DFT results

The point defect Mn_Mg in magnesium imide (MgNH) [#175] (6j site at (0.07, 0.43, 0)) was studied in r²SCAN with HSE06 band edges, where its ZPL energy for electron capture by the +1 charge state equals 2.03 eV, its lattice reorganization energy λ (e⁻ capture, initial q = +1) equals 1.09 eV, its average phonon energy for electron capture in charge state +1 equals 65 meV, its lower limit on the Huang–Rhys factor for electron capture by a center of charge +1 equals 16.8 and its peak photon energy emitted if electron capture by the +1 charge state is radiative equals 0.93 eV.
Within DFT-r2SCAN, Ti3Ir3Al2 [#160] is found to have a calculated bandgap energy of 0.09 eV.
Sr2Ag2USe5 [#12] was studied in r²SCAN+rVV10 shifted to the HSE06 gap, where its index of refraction at 589 nm for light polarized 18° from the c-axis equals 2.72, its n(589 nm) at 49° from the a axis equals 2.85 and its n (E ∥ b, λ = 589 nm) equals 3.26.
Within r²SCAN+rVV10 with HSE06 band edges, cubic ScAs(100)/monoclinic Bi2In4S9(001) (remark: this method failed a lab check: a barrier's change between two metals on one substrate) is found to have a p-SBH of 1.65 eV.
IrAlF6 [#148] was studied in DFT-r2SCAN, where its enthalpy of formation equals -2.67 eV per atom.
Al2C [#194] was studied in TM, where its calculated bandgap energy equals 0.00 eV.
Within DFT-HSE06, La2PtPb3 [Imm2] is found to have a calculated bandgap energy of 0.00 eV.
Within DFT-r2SCAN, Ca2La2MgTi3O12 [#1] is found to have an enthalpy of formation of -3.49 eV per atom.